Simulation summary

r2SCAN gives MnFe3 [P-6m2] an energy above hull of 193 meV/atom, a cohesive energy of 4.11 eV/atom, a states at Fermi level of 0.81 per eV per atom, an unenhanced Sommerfeld coefficient of 7.64 mJ/(mol K²) and a density of 7.17 g/cm³. r2SCAN predicts that MgGa2As2 [P2/m] has an energy above hull of 105 meV/atom, a cohesive energy of 3.03 eV/atom, a states at Fermi level of 0.05 per eV per atom, an unenhanced Sommerfeld coefficient of 0.55 mJ/(mol K²) and a density of 4.96 g/cm³.